Computed values

Mo2SeS3, freestanding sheet, under an in-plane biaxial strain of +0.8% by HSE06@PBE => calculated band gap 2.0 eV
CsAg2I3 (Cmcm) by HSE06 => calculated band gap 3.3 eV